crystal & symmetry & system & theory & remark & result \\
\hline
Ga2 Mg1 N4 Si1 & I-42m & P on the Si site, in the growth environment that most promotes this defect & r²SCAN with HSE06 band edges & - & formation energy at the VBM for charge state +1 -2.42 eV; formation energy at the VBM for charge state 0 1.73 eV \\
As2 Mg1 O8 Zn2 & P21/c & Mg vacancy, in the growth environment that most promotes this defect & r²SCAN with HSE06 band edges & further charges may be stable & formation energy at the VBM for charge state +1 3.94 eV; formation energy at the VBM for charge state 0 5.03 eV; formation energy at the VBM for charge state -1 6.25 eV; formation energy at the VBM for charge state -2 8.57 eV \\
gittinsite (CaZrSi2O7) & - & Zr-on-Si antisite defect, in the growth environment that most promotes this defect & r²SCAN with HSE06 band edges & - & formation energy at the VBM for charge state +1 0.38 eV; formation energy at the VBM for charge state 0 1.52 eV; formation energy at the VBM for charge state -1 7.47 eV; formation energy at the VBM for charge state -2 13.71 eV \\
Mg2CdZnS4 & I-42m & S vacancy, in the growth that favours it most & r²SCAN with HSE06 band edges & - & formation energy at the VBM for charge state +2 -1.32 eV; formation energy at the VBM for charge state +1 0.64 eV; formation energy at the VBM for charge state 0 2.23 eV; formation energy at the VBM for charge state -1 5.82 eV; formation energy at the VBM for charge state -2 9.61 eV \\
Ba2MgB6O12 & R-3 & Ba vacancy, in the growth that favours it most & r²SCAN with HSE06 band edges & - & formation energy at the VBM for charge state +1 5.58 eV; formation energy at the VBM for charge state -1 6.09 eV; formation energy at the VBM for charge state -2 8.58 eV \\
chalcopyrite AgAlS2 & - & Ag self-interstitial, in the growth environment that most promotes this defect & r²SCAN with HSE06 band edges & - & formation energy at the VBM for charge state +1 -0.10 eV; formation energy at the VBM for charge state -1 5.79 eV \\
TaI2Cl3 & P-1 & I on Cl's site, site 2i at 0.1 0.78 0.61, in equilibrium with the phases into which the crystal would decompose & r²SCAN+rVV10 with HSE06 band edges & - & formation energy at the VBM for charge state 0 0.02 eV; formation energy at the VBM for charge state -1 2.48 eV; formation energy at the VBM for charge state -2 5.43 eV \\
Ba3 O8 P2 & R-3m & Na on the Ba site, Wyckoff 6c, x = 0, y = 0, z = 0.21, in the chemical potential limit that most favors the defect & r²SCAN with HSE06 band edges & - & formation energy at the VBM for charge state +1 0.91 eV; formation energy at the VBM for charge state -1 2.27 eV \\
ordered ZnSe0.5S0.5 & R3m & S vacancy, in the growth environment that most promotes this defect & r²SCAN with HSE06 band edges & further charges may be stable & formation energy at the VBM for charge state +2 -0.46 eV; formation energy at the VBM for charge state +1 1.24 eV; formation energy at the VBM for charge state 0 2.11 eV; formation energy at the VBM for charge state -1 4.46 eV; formation energy at the VBM for charge state -2 6.68 eV; formation energy at the VBM for charge state -3 10.23 eV \\
NaCa2Si3O8(OH) & P-1 & interstitial O, in the growth that favours it most & r²SCAN with HSE06 band edges & - & formation energy at the VBM for charge state +2 1.23 eV; formation energy at the VBM for charge state +1 1.42 eV; formation energy at the VBM for charge state 0 2.51 eV; formation energy at the VBM for charge state -1 6.15 eV; formation energy at the VBM for charge state -2 9.23 eV \\
Bi2 O6 Se1 & Ccce & Bi vacancy, atomic chemical potentials pinned by the products of host decomposition & r²SCAN with HSE06 band edges & further charges may be stable & formation energy at the VBM for charge state +1 2.21 eV; formation energy at the VBM for charge state 0 3.63 eV; formation energy at the VBM for charge state -1 4.84 eV; formation energy at the VBM for charge state -3 6.77 eV \\
Ru2HfSi & Fm-3m & As on Si's site, in the growth that favours it most & r²SCAN with HSE06 band edges & - & formation energy at the VBM for charge state +1 0.57 eV; formation energy at the VBM for charge state 0 1.41 eV \\